Within SevenNet-l3i5 (machine-learned potential), TaNb3Ni2 (Fmm2) is found to have a unit cell volume of 380.4 Å³ and a number of formula units Z of 4.